Calculated properties

RaGdMn2O5 (P4/mmm) by DFT-HSE06 => size of the largest magnetic moment inside any gadolinium atomic sphere 6.91 Bohr magnetons, size of the largest magnetic moment inside any manganese atomic sphere 3.74 Bohr magnetons
AuRbSe₂TeU (Cmcm) by r²SCAN+rVV10 => electron effective mass along [001] 2.2 mₑ, electron effective mass me* along the a direction 3.7 mₑ
ScRhSi (Pnma) by DFT-r2SCAN => Rh–Si nearest-neighbor distance 2.43 Å, Sc–Si nearest-neighbor distance 2.81 Å
nickel germanide Ni₃Ge₂ (P6̄m2) by DFT-r2SCAN => magnetization M 0.0 μB per atom
Mg-In-Sn compound MgIn₄Sn (C2/c) by DFT-r2SCAN => interband imaginary permittivity ε″ at 0.5 eV 223, interband imaginary permittivity ε″ at 0.75 eV 122, interband imaginary permittivity ε″ at 1 eV 78, interband imaginary permittivity ε″ at 1.25 eV 56, interband imaginary permittivity ε″ at 1.5 eV 41, interband imaginary permittivity ε″ at 2 eV 19
Mn2AuSe4 (C2/m) by DFT-r2SCAN => Au–Se nearest-neighbor distance 2.40 Å, Mn–Se nearest-neighbor distance 2.49 Å
AlCu₂InSe₃Te (P1) by r²SCAN+D3(BJ) => calculated E_gap 0.7 eV
Y2AgP2O (C2/m), electrons by r²SCAN + SOC (remark: The undoped crystal's own electrons and holes change the coefficient by 10 μV/K or more up to 10¹⁹ per cm³ at 300 K, up to 10²⁰ at 600 K and up to 10²⁰ at 900 K, and the second set's often at heavier doping and lower temperature too. Those values hang on the gap, and on giving electrons and holes the same relaxation time. r2SCAN usually makes a gap too narrow. HSE06 gives these bands a gap of 0.35 eV) => maximum PF/τ at 300 K 7.6 ×10¹⁰ W/(m K² s), maximum PF/τ at 600 K 14 ×10¹⁰ W/(m K² s), maximum PF/τ at 900 K 17 ×10¹⁰ W/(m K² s)
magnesium titanium nitride Mg₄TiN₄ (P1̄), Ti on the Mg site, 2i site at (0.25, 0.74, 0.5) by DFT-HSE06 (remark: further charges may be stable) => trap level Et − Ev (+2/+1) 1.87 eV, trap depth Ec − Et (+2/+1) 0.92 eV
Ca-Au-In-Al compound Ca₂Au₂InAl₃ (Cm) by DFT-r2SCAN => interband imaginary permittivity ε″ at 3 eV 15, interband imaginary permittivity ε″ at 5 eV 4.7
WF5 (C2/c), +2.4% biaxial strain in the (001) plane by optB88-vdW => lowest zone-centre optic mode frequency (negative when imaginary) 66.67 cm⁻¹
chromium iron selenide CrFeSe₂ (P4̄m2) by rVV10 (remark: not the ground state) => atomic volume 19 A^3/atom
Nb-V-Mo compound Nb₂V₄Mo₃ (C2/m) by DFT-r2SCAN => ħω_p 5.15 eV, RMS Fermi velocity 3.93 ×10⁵ m/s, bulk resistivity × electron mean free path 8.26 ×10⁻¹⁶ Ω m², lowest Drude plasma frequency 4.98 eV, maximum Drude plasma frequency 5.30 eV, ρ × λ (best axis) 8.00 ×10⁻¹⁶ Ω m²
F₂Mn₃O₄ (P1) by r²SCAN+U => formation energy relative to the convex hull 42 meV/atom, ρ 4.70 g/cm³
AlB2-type B₂Cr(101̄1) slab (P6/mmm), top layer B, then Cr by DFT-r2SCAN => workfunction 4.9 eV [lab value: B2Cr (P6/mmm): work function = 3.1 eV (thermionic emission)]
tetragonal AlGaAs₂(100) [zincblende (110)] on a tetragonal CdSnP₂(110) substrate by r²SCAN+rVV10 (remark: not checked against measurements) => valence band offset ΔEv (positive if lower in the substrate) 0.03 eV, conduction band offset ΔEc (positive if lower in the substrate) 0.57 eV
gallium zirconium telluride GaZr₂Te₄ (P2/m) by r²SCAN+rVV10 => mean atoms-in-molecules (AIM) charge on Ga 0.46 e, mean atoms-in-molecules (AIM) charge on Zr 1.70 e, mean atoms-in-molecules (AIM) charge on Te -0.96 e
PtCuAuIn (I-4m2) by DFT-r2SCAN => mean ε2 over 800–2500 nm (interband only, no Drude term) 20
potassium gold bromide KAuBr₄ (P2₁/c) by r²SCAN+rVV10 => stiffness coefficient c46 -0.8 GPa
Ag₂SSiSrTe₃ (Cm) by DFT-PBEsol => lowest zone-centre optic mode frequency (negative when imaginary) 16.78 cm⁻¹
lithium gallium vanadium oxide LiGaVO₄ (C2/m) by r²SCAN+U => 2p-projected electron count per O site in the occupied bands 5.0, DOS-weighted average of E − E_VBM over occupied O 2p states -3.53 eV
C₆Si₅Sn (Pmm2) by DFT-r2SCAN => directionally averaged hole effective mass (harmonic mean) 0.589 mₑ, Hill shear modulus 176.2 GPa, Hill-averaged Young's modulus 412.4 GPa, polycrystalline Poisson's ratio ν (Hill average) 0.171, empirically predicted hardness HV 26.60 GPa
Al₂AsNa₆P₃ (Cm) by DFT-r2SCAN => mean high-frequency relative permittivity 5.866, static refractive index n(0) averaged over directions 2.422
PS₄Sc (P1̄), negative charge carriers (e⁻) by r²SCAN + SOC => Seebeck coefficient (1e+18 cm⁻³ doping, 900 K) -705 uV/K, Seebeck coefficient (1e+19 cm⁻³ doping, 900 K) -507 uV/K, Seebeck coefficient (1e+20 cm⁻³ doping, 900 K) -309 uV/K, Seebeck coefficient (1e+21 cm⁻³ doping, 900 K) -122 uV/K